Simulation summary

Within r²SCAN, Hg3Cd3Se2Te4 in Cm, No. 8 is found to have a unit cell volume (Z = 2) of 797.7 Å³ and a volume per atom of 33.24 Å³.

Within r²SCAN, SnPd4Y in Pbam, No. 55 is found to have a cell volume V of 221.3 Å³, a number of formula units Z of 2 and a volume per atom of 18.44 Å³.

TiHfSe4 in Pmn2_1, No. 31 was studied in PBEsol, where its volume of the conventional unit cell (12 atoms) equals 283.6 Å³ and its volume per atom equals 23.63 Å³.

Within CHGNet 0.3.0 (machine-learned potential), MoW in Cmmm, No. 65 is found to have a unit cell volume of 64.31 Å³, a number of atoms in the cell of 4 and a volume per atom of 16.08 Å³.

Within PBEsol, stannite SnCdCu2Se4 is found to have a cell volume V of 385.3 Å³, a number of atoms in the cell of 16 and a volume per atom of 24.08 Å³.

Cu5Ni in C2/m, No. 12 was studied in PBEsol, where its conventional cell volume (12 atoms) equals 133.7 Å³ and its volume per atom equals 11.14 Å³.

Within r²SCAN, RhSiB in F-43m is found to have a volume of the conventional unit cell (Z = 4) of 152.8 Å³.

Within PBEsol, Hg4SSe2Te in R3m, No. 160 is found to have a cell volume (hexagonal axes) of 706.7 Å³, a number of formula units Z of 3 and a volume per atom of 29.45 Å³.

A15 IrNb3 was studied in r²SCAN, where its volume of the unit cell equals 136.3 Å³ and its number of atoms in the cell equals 8.

scheelite-type SmAsO4 was studied in r²SCAN, where its cell volume equals 294.7 Å³, its number of atoms in the cell equals 24 and its volume per atom equals 12.28 Å³.

B2 PdCu in Pm-3m was studied in r²SCAN, where its unit cell volume equals 26.47 Å³ and its number of atoms in the cell equals 2.

ZrCs2F6 in P-3m1, No. 164 was studied in PBEsol, where its unit-cell volume equals 174.5 Å³ and its number of atoms in the cell equals 9.

BiTaK2S6 in P4/mmm, No. 123 was studied in LDA, where its cell volume equals 250.2 Å³ and its number of formula units Z equals 1.

YTe2 in P4/nmm, No. 129 was studied in PBEsol, where its volume of the conventional unit cell equals 168.1 Å³ and its number of formula units Z equals 2.

Within r²SCAN, RuAg23LiSb7O32 in C2, No. 5 is found to have a unit cell volume of 1752 Å³ and a number of formula units Z of 2.

Within PBEsol, Pb4Pd in Ccce, No. 68 is found to have a cell volume V of 537.1 Å³ and a number of atoms in the cell of 20.